When monoclinic S4 Sn3 Sr1 (space group Pm) is calculated with r2SCAN+rVV10, the main component Vzz of the EFG tensor at Sr is -3.74 ×10²¹ V/m², the EFG asymmetry parameter η at the Sr site is 0.91, the Sr quadrupolar coupling magnitude is 27.6 MHz and the frequency of the uppermost Sr NQR line is 4.27 MHz. When orthorhombic I3 Na1 Rb2 (space group Immm) is calculated with r2SCAN+rVV10, the main component Vzz of the EFG tensor at Rb is 0.92 ×10²¹ V/m², the EFG asymmetry parameter η at the Rb site is 0.69, the Rb quadrupolar coupling magnitude is 2.96 MHz, the frequency of the uppermost Rb NQR line is 1.59 MHz, the main component Vzz of the EFG tensor at Na is 0.41 ×10²¹ V/m² and the EFG asymmetry parameter η at the Na site is 0.59. When monoclinic Bi5 O12 Sb2 (space group C2/m) is calculated with DFT-r2SCAN, the main component Vzz of the EFG tensor at Sb is 9.86 ×10²¹ V/m², the EFG asymmetry parameter η at the Sb site is 0.77, the Sb quadrupolar coupling magnitude is 129 MHz and the frequency of the uppermost Sb NQR line is 35.6 MHz. When Sr4Te2SeS (space group P2/m) is calculated with r2SCAN+rVV10, the main component Vzz of the EFG tensor at Se is -2.73 ×10²¹ V/m², the EFG asymmetry parameter η at the Se site is 0.35, the main component Vzz of the EFG tensor at S is -1.11 ×10²¹ V/m², the EFG asymmetry parameter η at the S site is 0.38, the S quadrupolar coupling magnitude is 1.86 MHz and the frequency of the uppermost S NQR line is 0.950 MHz. We ran DFT-r2SCAN on tetragonal Co2 Ir1 Zr5 (space group I4/mcm) and found that its main component Vzz of the EFG tensor at Co is 5.04 ×10²¹ V/m², its EFG asymmetry parameter η at the Co site is 0.17, its Co quadrupolar coupling magnitude is 51.2 MHz and its frequency of the uppermost Co NQR line is 10.9 MHz. We ran r2SCAN+rVV10 on TlPSe2S (space group Immm) and found that its main component Vzz of the EFG tensor at Tl is -1.49 ×10²¹ V/m², its EFG asymmetry parameter η at the Tl site is 0.09, its main component Vzz of the EFG tensor at P is -3.93 ×10²¹ V/m², its EFG asymmetry parameter η at the P site is 0.56, its main component Vzz of the EFG tensor at Se is 44.7 ×10²¹ V/m² and its EFG asymmetry parameter η at the Se site is 0.07. We ran DFT-r2SCAN on cubic Cr1 Mn4 Ta1 (space group F4̄3m) and found that its main component Vzz of the EFG tensor at Ta is 0.40 ×10²¹ V/m², its EFG asymmetry parameter η at the Ta site is 0.00, its Ta quadrupolar coupling magnitude is 30.7 MHz, its frequency of the uppermost Ta NQR line is 6.58 MHz, its main component Vzz of the EFG tensor at Cr is 0.56 ×10²¹ V/m² and its EFG asymmetry parameter η at the Cr site is 0.00. When orthorhombic In9 Rh4 Sc11 (space group Cmmm) is calculated with DFT-r2SCAN, the main component Vzz of the EFG tensor at Rh is 13.0 ×10²¹ V/m² and the EFG asymmetry parameter η at the Rh site is 0.68.